When HfTiCSb [P-6m2] is calculated with HSE03+SOC, the conventional cell volume (8 atoms) is 127.8 Å³.

When La3Cu2 [I4/mmm] is calculated with MACE-MPA-0 (machine-learned potential), the conventional cell volume (Z = 2) is 268.2 Å³.

We ran r²SCAN on cubic Ba4SrTa3O12 [Im-3m, cubic] and found that its conventional cell volume is 597.6 Å³ and its number of formula units Z is 2.

When hexagonal CaPtP [P6_3/mmc, hexagonal] is calculated with r²SCAN, the conventional cell volume (Z = 2) is 120.1 Å³.

We ran r2SCAN+rVV10 on rhombohedral Rh3Co4 [R-3m, rhombohedral] and found that its conventional cell volume (hexagonal axes, Z = 3) is 257.8 Å³.

When monoclinic InAl3P2As2 [Cm, monoclinic] is calculated with LDA, the conventional cell volume is 356.2 Å³ and the number of formula units Z is 2.

When monoclinic Pd2CoNiO4 [C2/m, monoclinic] is calculated with PBE, the conventional cell volume is 172.2 Å³ and the number of formula units Z is 2.

We ran PBEsol on trigonal Ba2ZrTiS6 [P-3m1, trigonal] and found that its conventional cell volume is 232.6 Å³ and its number of formula units Z is 1.

When SrMgMnO3 [Imm2] is calculated with r2SCAN+U, the conventional cell volume (12 atoms) is 152.3 Å³.

When Sr3Zn3CdIn2Ga6 [C2] is calculated with PBEsol, the conventional cell volume (Z = 2) is 642.7 Å³.

We ran rev-vdW-DF2 on trigonal IrSe2 [P-3m1, trigonal] and found that its conventional cell volume (Z = 1) is 60.71 Å³.

We ran HSE06+D3 on 3R-ZrCl2 and found that its conventional cell volume (hexagonal axes, Z = 3) is 183.2 Å³.